C12H8N2NaO8P (P-1); r2SCAN+rVV10; hole DOS effective mass: 19 m_0; 300 K effective density of valence-band states N_V: 2e+21 cm^-3; E(VB) − E(VB−1): 0.00 eV
Au2SnF8 (P-1); r2SCAN+rVV10; hole DOS effective mass: 20 m_0; 300 K effective density of valence-band states N_V: 2.2e+21 cm^-3; E(VB) − E(VB−1): 0.01 eV
Sn2OF2 (C2/m); r2SCAN+rVV10; hole DOS effective mass: 2.4 m_0; 300 K effective density of valence-band states N_V: 9.4e+19 cm^-3; E(VB) − E(VB−1): 0.33 eV
CuGaP2Cl4 (Ccce); r2SCAN+rVV10; hole DOS effective mass: 16 m_0; 300 K effective density of valence-band states N_V: 1.6e+21 cm^-3; E(VB) − E(VB−1): 0.00 eV
CdSnBrCl3 (Cmcm); r2SCAN+rVV10; hole DOS effective mass: 2.6 m_0; 300 K effective density of valence-band states N_V: 1.1e+20 cm^-3; E(VB) − E(VB−1): 0.33 eV
BeHI (Cmc2_1); r2SCAN+rVV10; hole DOS effective mass: 2.5 m_0; 300 K effective density of valence-band states N_V: 9.7e+19 cm^-3; E(VB) − E(VB−1): 0.07 eV